HSE predicts that a S-site vacancy (V_S) in orthorhombic germanium disulphide (16b site (0.06, 0.37, 0.82)) has a (+2/0) charge transition level above the VBM of 1.03 eV, a (+2/0) charge transition level below the CBM of 2.49 eV, an acceptor ionization energy (0/−1) of 2.55 eV, a (0/−1) charge transition level below the CBM of 0.97 eV, a (−1/−2) charge transition level above the VBM of 2.81 eV and a (−1/−2) charge transition level below the CBM of 0.71 eV.
HSE predicts that Br on Se's site in K2GeSe3 (P-1) (site 2i at 0.37 0.81 0.92) has a (+1/0) charge transition level above the VBM of 1.64 eV, a donor ionization energy (+1/0) of 1.02 eV, an acceptor ionization energy (0/−1) of 1.71 eV and a (0/−1) charge transition level below the CBM of 0.96 eV.